Ba1 In2 Zn2 (I4/mmm) | r2SCAN meta-GGA | wavelength (dip in reflectance): 520 nm | reflectance (dip in reflectance): 52 %
Bi1 Li1 (P4/mmm) | r2SCAN meta-GGA | calculated band gap: 0.0 eV; vs measured: band gap 0 eV (α, L1_0, a metal, no gap)
C<sub>17</sub>H<sub>15</sub>NO<sub>2</sub>S (P-1) | r²SCAN+rVV10 | electron density of states mass: 4.6 m_e | effective density of conduction states at 300 K: 2.5e+20 per cm³ | distance to the next conduction band: 0.15 eV | hole mass: 8.2 m_e | hole density of states mass: 6.3 m_e | effective density of valence states at 300 K: 4e+20 per cm³
AgScS2 (P-3m1) | r2SCAN meta-GGA | electronic permittivity: 8.91 | ionic permittivity: 16.4 | refractive index: 2.99 | birefringence: 0.040 | reflectance below the gap: 0.248 | electronic polarisability: 13.3 Å³ per formula unit